First-principles data

Q: What does r2SCAN+rVV10 give for EuAl₂Cl₈ (space group P2/c)?
A: The vibrational free energy F_vib at T = 50 K is 36 meV per atom, the vibrational free energy F_vib at T = 100 K is 31 meV per atom, the vibrational free energy F_vib at T = 200 K is 10 meV per atom, the vibrational free energy F_vib at T = 298 K is -22 meV per atom, the vibrational free energy F_vib at T = 600 K is -159 meV per atom and the vibrational free energy F_vib at T = 1000 K is -399 meV per atom.